Mo2O5 (space group Pmmn) was studied in r²SCAN+U+rVV10 shifted to the HSE06 gap, where its calculated onset above band gap equals 0.29 eV, its onset of direct absorption at 10 per μm equals 2.53 eV, its direct absorption at 589 nm equals 6.8 per μm and its efficiency of an ideal solar cell 0.5 μm thick by direct absorption equals 21.1 %.
BaCdAsI (space group R-3m) was studied in r²SCAN+rVV10 shifted to the HSE06 gap, where its calculated onset above band gap equals 0.55 eV, its onset of direct absorption at 10 per μm equals 1.97 eV, its direct absorption at 589 nm equals 11 per μm and its efficiency of an ideal solar cell 0.5 μm thick by direct absorption equals 17.8 %.
Within r²SCAN+rVV10 shifted to the HSE06 gap, C12H8F2N2 (space group P21/c) is found to have a calculated onset above band gap of 0.83 eV, an onset of direct absorption at 10 per μm of 3.40 eV, a direct absorption at 589 nm of 0.00 per μm and an efficiency of an ideal solar cell 0.5 μm thick by direct absorption of 2.1 %.